DFT results

tetragonal AgCuAl₂Te₄ (I4̄, No. 82), n-type conduction | r2SCAN + spin-orbit coupling | Seebeck coefficient (1e+18 cm⁻³ doping, 900 K) -536 μV/K | Seebeck coefficient (1e+19 cm⁻³ doping, 900 K) -352 μV/K | Seebeck coefficient (1e+20 cm⁻³ doping, 900 K) -220 μV/K | Seebeck coefficient (1e+21 cm⁻³ doping, 900 K) -126 μV/K
rhombohedral AgAsSe₂ (R3̄m, No. 166), hole carriers | HSE06 + spin-orbit coupling | Seebeck coefficient (1e+18 cm⁻³ doping, 900 K) -32 μV/K | Seebeck coefficient (1e+19 cm⁻³ doping, 900 K) 73 μV/K | Seebeck coefficient (1e+20 cm⁻³ doping, 900 K) 307 μV/K | Seebeck coefficient (1e+21 cm⁻³ doping, 900 K) 149 μV/K
monoclinic BiSb₃S₆ (P2₁/m, No. 11), n-type conduction | HSE06 + spin-orbit coupling | Seebeck coefficient (1e+18 cm⁻³ doping, 900 K) -569 μV/K | Seebeck coefficient (1e+19 cm⁻³ doping, 900 K) -374 μV/K | Seebeck coefficient (1e+20 cm⁻³ doping, 900 K) -188 μV/K | Seebeck coefficient (1e+21 cm⁻³ doping, 900 K) -55 μV/K
orthorhombic Sc₂Pt₃Si₂ (Pbam, No. 55), n-type conduction | r2SCAN + spin-orbit coupling (remark: The undoped crystal's own electrons and holes change the coefficient by 10 μV/K or more up to 10²¹ per cm³ at 300 K, up to 10²¹ at 600 K and up to 10²¹ at 900 K, and the second set's often at heavier doping and lower temperature too. Those values, of which some even have their sign reversed, hang on the overlap, and on giving electrons and holes the same relaxation time. HSE06 gives these bands no gap) | Seebeck coefficient (1e+18 cm⁻³ doping, 900 K) 10 μV/K | Seebeck coefficient (1e+19 cm⁻³ doping, 900 K) 10 μV/K | Seebeck coefficient (1e+20 cm⁻³ doping, 900 K) 10 μV/K | Seebeck coefficient (1e+21 cm⁻³ doping, 900 K) 4 μV/K